Calculated properties

Mo2Si (P-62m) by optB86b-vdW => computed electronic band gap 0.00 eV
monoclinic U3In2Se6 (C2/m) by DFT-HSE06 => computed electronic band gap 0.45 eV
filled skutterudite Ru4CaAs12 by DFT-HSE06 => computed electronic band gap 0.00 eV
zincblende gallium phosphide (F-43m) by BLYP => computed electronic band gap 1.04 eV [experiment: band gap = 2.3 eV (p-type)]